Calculations on As2 Ba3 P4 Sr3 (P-62m) with r2SCAN+rVV10 yield a ΔHf of -1.27 eV atom⁻¹.